Calculated properties

* HfTi5C4 (C2/m): r²SCAN cell volume V 253.8 Å³, number of atoms in the cell 20
* Al5N2AsSb2 (Cm): PET-MAD-S 1.6 (machine-learned potential) unit cell volume 369.2 Å³, number of formula units Z 2